| compound | symmetry | system | method | remark | static dielectric constant ε0 | measured |
|---|---|---|---|---|---|---|
| CsHF | C2/m | - | DFT-PBEsol | - | 6.8 | - |
| Ba₃Cu₂Sc₂O₅S₂ | I4/mmm | - | DFT-r2SCAN | - | 22.0 | - |
| MgHfIrAl | F4̄3m | - | DFT-r2SCAN | - | 33.3 | - |
| BaZnS2O8 | R-3 | - | DFT-r2SCAN | - | 8.7 | - |
| C | Fd-3m | +2.4% uniaxial strain along [111], other dimensions held | DFT-r2SCAN | - | 5.8 | unstrained C (diamond, Fd-3m): static permittivity = 5.5 (298 K) |
| Ca2ZrSe4 | Pbam | - | r2SCAN and r2SCAN+rVV10 | - | 55.0 | - |
| double perovskite La₂ZnPtO₆ | - | - | DFT-r2SCAN | - | 20.7 | - |
| HgP2 | P63/mmc | - | r2SCAN and r2SCAN+rVV10 | - | 19.7 | - |
| KSeCN | P21/c | - | r2SCAN and r2SCAN+rVV10 | - | 4.9 | - |
| montebrasite (LiAl(PO₄)(OH)) | - | - | DFT-r2SCAN | - | 6.8 | - |
| BiSbIn₂S₆ | Pm | - | DFT-r2SCAN | - | 47.0 | - |
| Na₂TaNbO₆ | R3 | - | DFT-PBEsol | - | 76.1 | - |
| BaCuF₄ | Cmc2₁ | - | r2SCAN and HSE06 | - | 10.9 | - |
| CaBeAsH | P3m1 | - | DFT-PBEsol | - | 15.0 | - |
| Ag₃SO₄F | P4̄3m | - | DFT-PBEsol | - | 9.8 | - |
| AgCuGa₂Te₂Se₂ | C2 | - | r2SCAN and r2SCAN+rVV10 | - | 12.4 | - |
| CdZn₃Se₄ | Pm | on the lattice of MgZn3Se4 | DFT-PBEsol | doubtful | 10.1 | - |
| SrAg₂(CO₃)₂ | P3̄ | - | r2SCAN and r2SCAN+rVV10 | - | 6.9 | - |
| BaAg₂CuV₂O₈ | P1̄ | - | r2SCAN and HSE06 | - | 11.5 | - |
| K2SCl6 | Fm-3m | - | DFT-PBEsol | - | 10.3 | - |
| ramsdellite TiO₂ | - | -1.2% biaxial strain in the (100) plane | DFT-r2SCAN | - | 47.0 | unstrained TiO2 (rutile, P42/mnm): static permittivity = 96 (293 K, at 3 GHz) |
| K₃RbBeAs₂ | R3m | - | DFT-r2SCAN | - | 7.9 | - |
| rock-salt PbSe | Fm3̄m | - | HSE06+D3 | - | 130.0 | static permittivity = 250 (rock salt, low-frequency) |
| Ni₂NbBO₆ | Pnma | - | r2SCAN+U and HSE06 | - | 11.8 | - |